r2SCAN+rVV10 predicts that the (10-10) surface of TaMnFe3Ge in P63mc has a surface energy of 2.5 J/m^2.

DFT (r2SCAN) predicts that B6Sc2Ta in P6/mmm has a main component Vzz of the EFG tensor at Sc of 1.04 ×10²¹ V/m², a Sc-site field-gradient asymmetry parameter of 0.00, a Sc quadrupolar coupling constant CQ (absolute value) of 5.53 MHz, a max. NQR freq. (Sc) of 1.18 MHz, a main component Vzz of the EFG tensor at Ta of 15.7 ×10²¹ V/m² and a Ta-site field-gradient asymmetry parameter of 0.00.

optB88-vdW gives BrKPdS6 in P312 (remark: doubtful: it relaxed to a cell whose proportions differ from the given one's by over 8%) an enthalpy of formation of 0.1 eV per atom.

DFT (r2SCAN) gives chalcopyrite ZnGeP2 in I-42d (-1% biaxial strain in the (001) plane) a frequency of the lowest Γ-point optical mode (negative values denote imaginary frequencies) of 101.2 1/cm, an average electronic part of the relative permittivity of 10.55 and a n∞ (orientational average) of 3.248. In the lab, unstrained ZnGeP2 (I-42d) shows a refractive index of 3.14 (at 2300 nm). In the lab, unstrained ZnGeP2 (chalcopyrite, I-42d) shows an electronic permittivity of 10.07.